First-principles data

crystal	space group	method	result	measured
TaWSi	No. 62	r²SCAN	shear modulus 113 GPa; Young's modulus 294 GPa; Poisson ratio 0.31; density 14.1 g/cm³; hydrostatic bulk modulus 252 GPa; universal anisotropy index 0.88	-
TlLuTe2	R-3m	r2SCAN+rVV10	shear modulus 23 GPa; Young's modulus 58 GPa	-
EuGeS3	No. 2	r2SCAN+rVV10	shear modulus 19.9 GPa; Young's modulus 50.2 GPa; Poisson ratio 0.26; density 4.34 g/cm³; hydrostatic bulk modulus 33.2 GPa; universal anisotropy index 0.64	density = 4.25 g/cm³ (triclinic, calculated from X-ray cell)
Nb3Pd	No. 65	r²SCAN	shear modulus 59.8 GPa; Young's modulus 162 GPa; Poisson ratio 0.36; density 9.35 g/cm³; hydrostatic bulk modulus 187 GPa; universal anisotropy index 0.36	-
Ti2RhPt	P4/mmm	r²SCAN	shear modulus 83.6 GPa; Young's modulus 221 GPa; Poisson ratio 0.32; density 10.9 g/cm³; hydrostatic bulk modulus 207 GPa; universal anisotropy index 0.54	-
La3CO2	No. 71	r²SCAN	shear modulus 63.3 GPa; Young's modulus 161 GPa; Poisson ratio 0.27; density 6.93 g/cm³; hydrostatic bulk modulus 117 GPa; universal anisotropy index 0.18	-
CaSb2O4	No. 12	r2SCAN+rVV10	shear modulus 21.1 GPa; Young's modulus 52.3 GPa; Poisson ratio 0.24; density 5.04 g/cm³; hydrostatic bulk modulus 28.2 GPa; universal anisotropy index 3.3	-
Sc5Ru4Zn	P4/mmm	r²SCAN	shear modulus 53.0 GPa; Young's modulus 140 GPa; Poisson ratio 0.32; density 6.87 g/cm³; hydrostatic bulk modulus 126 GPa; universal anisotropy index 0.24	-